Crystal  Symmetry  Theory  Single-crystal elastic constant C11 [GPa]  Single-crystal elastic constant C12 [GPa]  Single-crystal elastic constant C13 [GPa]  Single-crystal elastic constant C22 [GPa]  Single-crystal elastic constant C23 [GPa]  Single-crystal elastic constant C33 [GPa]
LaCF  C2/m  DFT-r2SCAN  124  58.7  60.1  154  72.0  158